DFT results

Th2Co9Ni8 (C2/m) was studied in r2SCAN, where its unit cell volume (38 atoms) equals 485.3 Å³ and its volume per atom equals 12.77 Å³. Within r2SCAN+rVV10, Zn3In2F8 (C2/m) is found to have a cell volume (Z = 2) of 428.2 Å³. Within PET-OMat-S (machine-learned potential), HfSnO4 (Cmmm) is found to have a unit cell volume of 152.2 Å³ and a number of atoms in the cell of 12. Zn2Y (P6/mmm) was studied in r2SCAN, where its cell volume V (3 atoms) equals 59.81 Å³. RuCo6Ni (P4/mmm) was studied in r2SCAN, where its volume of the unit cell equals 90.66 Å³ and its number of atoms in the cell equals 8. Mg4SSeTe2 (P3m1) was studied in PET-OMAD-S (machine-learned potential), where its cell volume V (8 atoms) equals 228.4 Å³ and its volume per atom equals 28.55 Å³. antifluorite Mg2Ge was studied in MACE-MPA-0 (machine-learned potential), where its cell volume V equals 260.5 Å³, its number of formula units Z equals 4 and its volume per atom equals 21.71 Å³. Rb3LaCl6 (C2/m) was studied in optB88-vdW, where its unit cell volume equals 732.9 Å³ and its number of atoms in the cell equals 20. fluorite-type AuIn2 was studied in LDA, where its unit-cell volume (12 atoms) equals 268.8 Å³. Within r2SCAN+rVV10, SiC (P63/mmc) is found to have a unit cell volume of 59.14 Å³ and a number of formula units Z of 2. Within PBEsol, LiS8 (Cm) is found to have a volume of the unit cell of 372.6 Å³ and a number of atoms in the cell of 18. Ag2CdSnSe4 (I-42m) was studied in PBEsol, where its volume of the conventional unit cell equals 435.0 Å³, its number of atoms in the cell equals 16 and its volume per atom equals 27.19 Å³. Within r2SCAN, tetragonal SrSnO3 (I4/mcm) is found to have a unit-cell volume of 265.0 Å³ and a number of formula units Z of 4. Within r2SCAN+rVV10, C24H36N2O6S2 (P-1) is found to have a unit cell volume (Z = 1) of 608.3 Å³ and a volume per atom of 8.690 Å³. Sr2RuAuZn6 (C2/m) was studied in HSE06 (remark: doubtful), where its unit cell volume (20 atoms) equals 456.6 Å³ and its volume per atom equals 22.83 Å³. BaTa2O6 (P4/mmm) was studied in r2SCAN, where its unit cell volume equals 127.2 Å³, its number of atoms in the cell equals 9 and its volume per atom equals 14.13 Å³. CsCl-type MnPd was studied in PBE (remark: not the ground state), where its unit cell volume equals 30.45 Å³ and its number of formula units Z equals 1. Cs2AgHgCl6 (P42/mnm) was studied in r2SCAN+rVV10, where its volume of the conventional unit cell (Z = 2) equals 568.8 Å³. Within PET-OMAD-S (machine-learned potential), Zn4SO3 (P-43m) is found to have a volume of the conventional unit cell of 107.0 Å³ and a number of formula units Z of 1. CdAl2GeAs4 (I-42m) was studied in r2SCAN, where its unit cell volume equals 383.2 Å³, its number of formula units Z equals 2 and its volume per atom equals 23.95 Å³. Within r2SCAN, Mg2NiZnGeSi (Pmm2) is found to have a volume of the unit cell (Z = 1) of 96.54 Å³. CsGaH4 (Pnma) was studied in r2SCAN, where its cell volume (24 atoms) equals 464.2 Å³. YMgAlB6 (Pmma) was studied in r2SCAN, where its unit cell volume equals 178.7 Å³ and its number of formula units Z equals 2. YPdAs (Pnma) was studied in r2SCAN, where its cell volume V equals 230.8 Å³ and its number of atoms in the cell equals 12. Ir2Pt7 (P-31m) was studied in SevenNet-0 (machine-learned potential), where its cell volume V (Z = 1) equals 139.4 Å³. WMoS2O2 (Cmmm) was studied in PET-MAD-S 1.6 (machine-learned potential), where its volume of the conventional unit cell equals 173.0 Å³ and its number of formula units Z equals 2. Tl3BiSe3 (R3m) was studied in r2SCAN, where its unit-cell volume (hexagonal axes, Z = 3) equals 673.0 Å³. Hf2ZrSe5Te (Cm) was studied in PBE+D3(BJ), where its unit cell volume (18 atoms) equals 452.6 Å³. FeB-type YPt was studied in BLYP, where its volume of the unit cell (Z = 4) equals 187.1 Å³. BaHOBr (P63mc) was studied in PET-OMAD-S (machine-learned potential), where its volume of the conventional unit cell (8 atoms) equals 185.5 Å³. KHg2F8 (P-1) was studied in r2SCAN, where its volume of the conventional unit cell equals 165.8 Å³, its number of formula units Z equals 1 and its volume per atom equals 15.07 Å³. NiZnInAs (P3m1) was studied in SevenNet-0 (machine-learned potential), where its unit cell volume equals 71.65 Å³ and its number of formula units Z equals 1.